DFT results

| crystal | symmetry | case | method | remark | result |
|---|---|---|---|---|---|
| YNi3P2 | C2/m | - | DFT (r2SCAN) | - | worst-axis ρ_0λ 33.6 ×10⁻¹⁶ Ω m² |
| cubic Hf2Rh | Fd-3m | - | r2SCAN+rVV10 | - | magnetic moment 0.00 μ_B/atom |
| MoPt2-type VPt2 | Immm | - | hybrid DFT (HSE06) | without LO-TO splitting | highest Γ-point phonon frequency 239 cm^-1 |
| AgGeSiP3 | Cm | interstitial H, in the growth that favours it most | r2SCAN with HSE06 band edges | further charges may be stable | E_form (E_F at midgap) 1.41 eV |